## Bi2CuMnO6 (C2)
r2SCAN+U results
total magnetic moment: 4.0 μB/formula unit

## MgS (P4mm)
r2SCAN results
total spin moment per formula unit: 0.00 μB

## Ra2ScReO6 (Fm-3m)
r2SCAN results
magnetic moment: 0.00 μB/formula unit

## SnFe2I6 (C2/m)
r2SCAN+rVV10 results
remark: another spin order may be lower
net magnetic moment: 8.00 μB/formula unit

## Ra2La2Cu2Ti2O11 (P4/mmm)
r2SCAN+U results
magnetic moment: 0.00 μB/formula unit

## IrCo4Ni (C2)
TASK results
remark: another spin order may be lower
total magnetic moment: 9.06 μB per formula unit

## Si2O3(OH)2·2H2O (Cc)
r2SCAN+rVV10 results
magnetic moment per formula unit: 0.00 μB

## Pt3Ge (Cmcm)
r2SCAN results
total magnetic moment: 0.00 μB/formula unit